Computed values

## anti-Ruddlesden-Popper Sr4Sb2O
r2SCAN+rVV10 results
magnetic moment per formula unit: 0.00 μB

## IrPt5Ni3 in P31m
AM05 results
remark: another spin order may be lower
total magnetic moment per formula unit: 2.96 μB